Calculated properties

Pm-3m HoMg(110) on P42/nmc Nb4O5(100) | r²SCAN+rVV10 | work of separation 3.29 J/m2 | minimum interfacial distance 1.98 Å | work function of HoMg minus that of Nb4O5 -0.46 eV
tetragonal MoO2 (100) on top of Mn2Au (110) | r²SCAN+rVV10 | work of separation 1.45 J/m2 | minimum interfacial distance 1.86 Å | work function of MoO2 minus that of Mn2Au 1.51 eV
PtAs2 (100) on top of Mg2NF (001) | r²SCAN+rVV10 | work of separation 0.921 J/m2 | minimum interfacial distance 1.97 Å | interface dipole potential step ΔV 2.28 eV
Ba2ZrS4 (001) on top of NaLuS2 (10-14) | r²SCAN+rVV10 | work of separation 0.555 J/m2 | minimum interfacial distance 2.66 Å | interface dipole potential step ΔV -0.838 eV
KLaO2 (0001) on top of HfS2 (0001) | r²SCAN+rVV10 | work of separation 0.456 J/m2 | minimum interfacial distance 3.33 Å | interface dipole potential step ΔV -3.54 eV
P63/mmc Hf2S(0001) on C2/c Ta2O5(111) | r²SCAN+rVV10 (remark: this method failed a lab check: work of separation) | work of separation 2.84 J/m2
Ir(111) on VN(110) (rock salt structure) | r²SCAN+rVV10 | work of separation 3.94 J/m2 | work of adhesion (limited to the metal's work of cohesion) 3.94 J/m2 | contact angle θ 69.2 deg | interface distance d_int 2.00 Å
Im-3m V(110) on Pnnm PtGe2(110), fit 3 | r²SCAN+rVV10 | work of separation 3.34 J/m2 | minimum interfacial distance 2.37 Å | work function of V minus that of PtGe2 0.596 eV
Pd (110) on top of Mo2C (101) | r²SCAN+rVV10 | work of separation 4.53 J/m2 | minimum interfacial distance 2.16 Å | work function of Pd minus that of Mo2C 0.84 eV
Ni (001) in contact with Zr-terminated SrZrO3 (010) | r²SCAN+rVV10 (remark: this method failed a lab check: a work of adhesion's change between two substrates) | work of separation 1.76 J/m2 | work of adhesion (limited to the metal's work of cohesion) 1.76 J/m2 | contact angle θ 113 deg
P63/mmc CuAlO2(11-20) on C2/c Ta2O5(100) | r²SCAN+rVV10 | work of separation 1.38 J/m2 | minimum interfacial distance 1.79 Å | interface dipole potential step ΔV -0.37 eV
KI (100) on top of LaVO4 (001) | r²SCAN+rVV10 | work of separation 0.503 J/m2 | minimum interfacial distance 2.62 Å | interface dipole potential step ΔV -0.949 eV
I4/mmm TiGa3(001) on Cmcm Sr3Sn2O7(100) | r²SCAN+rVV10 (remark: this method failed a lab check: work of separation) | work of separation 0.95 J/m2
Nb (110) on top of ZnAl2Se4 (100) | r²SCAN+rVV10 (remark: this method failed a lab check: work of separation) | work of separation 1.88 J/m2
Os (0001) on top of Ta2Se (001), coincidence cell 2 | r²SCAN+rVV10 | work of separation 1.38 J/m2 | minimum interfacial distance 2.50 Å | work function of Os minus that of Ta2Se 1.78 eV
Cmcm Zr3AlN(001) on P-62m CaP(10-10) | r²SCAN+rVV10 (remark: this method failed a lab check: work of separation) | work of separation 1.95 J/m2